Computed values

compound	system	method	remark	result
a-Zr–Al–O (18.2 at.% Zr, 18.2 at.% Al and 63.6 at.% O)	boron in an interstitial position (B_i)	HSE	this method missed its lab check; a learned potential made the glass; only 2 of 6 sites gave a value	1σ site-to-site variation in the vertical trap level above E_V, charge state change +2 to +1 0.22 eV
a-In–Ga–Zn–O (14.3 at.% In, 14.3 at.% Ga, 14.3 at.% Zn and 57.1 at.% O)	lead substituting for gallium (Pb_Ga)	HSE	this method missed its lab check; a learned potential made the glass; often inside a band	1σ site-to-site variation in the vertical trap level above E_V, charge state change 0 to -1 0.23 eV
a-Ti–O (33.3 at.% Ti and 66.7 at.% O)	rhodium substituting for titanium (Rh_Ti)	HSE	this method missed its lab check; a learned potential made the glass; only 2 of 6 sites gave a value	1σ site-to-site variation in the vertical trap level above E_V, charge state change -1 to -2 0.09 eV; 1σ site-to-site variation in the vertical trap level above E_V, charge state change -2 to -3 0.16 eV
a-Zr–O (33.3 at.% Zr and 66.7 at.% O)	carbon in an interstitial position (C_i)	HSE	this method missed its lab check; a learned potential made the glass; often inside a band	1σ site-to-site variation in the vertical trap level above E_V, charge state change +2 to +3 0.28 eV